## MgSnI₄ in C2/m, no. 12
r2SCAN+rVV10 results
exfoliation energy (E_exf): 11.5 meV/Å²
per-atom exfoliation energy: 63 meV/atom
ionisation energy of the monolayer: 5.76 eV

## Co(AsF₆)₂ (cobalt(II) hexafluoroarsenate) in P-1, no. 2
r2SCAN+U+rVV10 results
exfoliation energy (E_exf): 15.3 meV/Å²
per-atom exfoliation energy: 23 meV/atom
ionisation energy of the monolayer: 9.73 eV
electron affinity EEA of the free-standing monolayer: 5.62 eV
single-layer thickness (outermost atoms, center to center): 6.88 Å